First-principles data

Formula	Space group	Case	Method	Result	experiment
anatase titanium(IV) oxide	I4_1/amd, tetragonal	+2% biaxial strain in the (001) plane, other dimensions held	PBE	directional harmonic mean hole mass ⟨1/mh*⟩⁻¹ 1.489 m₀; strain energy 11.99 meV per atom; average in-plane stress (tensile positive) 8.355 GPa	unstrained TiO2 (anatase, I41/amd): hole mass = 0.8 m_e
Sc2InAlN4	Cmmm, orthorhombic	-	PBEsol	directional harmonic mean hole mass ⟨1/mh*⟩⁻¹ 0.289 m₀	-